First-principles data

Calculations on tetragonal Al6Rb7Si6 (space group I4/mmm, tetragonal) with r2SCAN+rVV10 yield a net moment of 0.00 μB per atom. Calculations on monoclinic CuHgO6Se2 (space group P21/c, monoclinic) with r2SCAN+U yield a net moment of 0.00 μB per atom. Calculations on trigonal GeIr3Te2 (space group P-3m1, trigonal) with r2SCAN+D4 yield a net moment of 0.00 μB per atom. Calculations on monoclinic Mn2S6Ta (space group C2/m, monoclinic) with r2SCAN+rVV10 yield a net moment of 0.00 μB per atom.